Simulation summary

ZrSi2 (zirconium silicide) in Cmcm, No. 63
functional: HSE06 hybrid DFT
bulk elastic modulus: 136 GPa

CuPt3O8 (copper platinum oxide) in R-3m, No. 166
functional: r2SCAN+rVV10
bulk elastic modulus: 85 GPa

NaGaTe2 (sodium gallium telluride) in I4/mcm, No. 140
functional: r2SCAN+rVV10
bulk elastic modulus: 27 GPa

Cs3FeO3 (cesium iron oxide) in P21/c, No. 14
functional: r2SCAN meta-GGA
bulk elastic modulus: 28 GPa

Y4GaSi3 (yttrium gallium silicide) in Pmm2, No. 25
functional: r2SCAN meta-GGA
bulk elastic modulus: 88 GPa

InSnSe3 (indium tin selenide) in P-31m, No. 162
functional: r2SCAN+rVV10
bulk elastic modulus: 30 GPa

GdB6 (gadolinium boride) in Pm-3m, No. 221
functional: revPBE+D3
bulk elastic modulus: 176 GPa
experimental value: bulk modulus 190 GPa (single crystal, 298 K, X-ray compression)

LaZn2AlGe (lanthanum zinc aluminum germanide) in P4/nmm, No. 129
functional: r2SCAN meta-GGA
bulk elastic modulus: 82 GPa

Dy2GeO5 in C2/c, No. 15
functional: r2SCAN meta-GGA
bulk elastic modulus: 77 GPa

Hg6SSe2Te3 in Pmm2, No. 25
functional: DFT (PBEsol)
bulk elastic modulus: 47 GPa

ordered Ag2PbSTe1.5Se0.5 in P1, No. 1
functional: r2SCAN meta-GGA
bulk elastic modulus: 43 GPa

SrPdFeAs2 (strontium palladium iron arsenide) in F222, No. 22
functional: PET-OMat-S (machine-learned potential)
bulk elastic modulus: 45 GPa

intermetallic Mg4CuAu in I422, No. 97
functional: r2SCAN meta-GGA
bulk elastic modulus: 66 GPa

monoclinic CuF2 in P21/c
functional: r2SCAN meta-GGA
bulk elastic modulus: 84 GPa

ScIrGe (scandium iridium germanide) in Pnma, No. 62
functional: r2SCAN meta-GGA
bulk elastic modulus: 166 GPa

V5Sb (vanadium antimonide) in Cmmm, No. 65
functional: r2SCAN meta-GGA
bulk elastic modulus: 149 GPa